| compound | symmetry | functional | spin-only saturation magnetization μ₀M_s [T] |
|---|---|---|---|
| MnZn2SrF8 | I-4 | r2SCAN+SOC | 0.38 |
| CrNbGe | P-62m | r2SCAN+SOC | 0.59 |
| Co7Fe | R-3m | r2SCAN+SOC | 2.14 |
| Ga2ZnRh4Ni | P4/mmm | r2SCAN+SOC | 0.25 |
| MoTi3 | Fm-3m | r2SCAN+SOC | 0.47 |
| MnH2I2 | C2/m | r2SCAN+SOC | 0.44 |
| Ca3Ni8Pd | R-3m | r2SCAN+SOC | 0.21 |
| CrPd4CuGa2 | P4/mmm | r2SCAN+SOC | 0.47 |
| Lu2CoB6 | Pbam | r2SCAN+SOC | 0.17 |
| Sc2CoNi | Fm-3m | r2SCAN+SOC | 0.20 |
| RhMn3Sc2 | P63/mmc | r2SCAN+SOC | 0.29 |
| Co3Fe13 | P4/mmm | r2SCAN+SOC | 2.50 |